DFT results

Within HSE06, S4N2 in #102 is found to have a HSE06 hole complexity factor of 1.6, a smallest principal hole effective mass (HSE06) of 7.77 m0, a mh* in the heaviest direction (HSE06) of 16.21 m0, a smallest HSE06 direct gap between the top two valence bands near the band edge of 0.00 eV, an assured hole Fermi surface complexity factor (HSE06) of 1.6 and an assured hole density-of-states effective mass (HSE06) of 11.66 m0.